{"compound": "(011)-oriented orthorhombic AgBiZrS4 surface", "space_group": "Imma, No. 74", "system": "terminated by a half layer of Bi, with Ag beneath", "method": "r2SCAN", "computed E_gap at the surface [eV]": 0.92}
{"compound": "monoclinic C4H8CuF2N2O2", "space_group": "P21/c, No. 14", "method": "r2SCAN+rVV10", "computed electronic band gap [eV]": 1.1}
{"compound": "Pnma PdGe(101) on I-42d MgGeP2(110)", "method": "r2SCAN+rVV10 with HSE06 band edges", "remark": "this method failed a lab check: a barrier's change between two metals on one substrate", "n-type barrier height [eV]": 1.18, "p-type barrier height [eV]": 0.91}
{"compound": "AgPdF6", "space_group": "P-1", "system": "at 300 K", "method": "r2SCAN", "κL ∥ a (within one 100 nm grain) [W/(m K)]": 1.8, "b-axis κph within one 100 nm crystallite [W/(m K)]": 1.9, "lattice thermal conductivity κL of an individual 100 nm crystallite along the c axis [W/(m K)]": 2.3}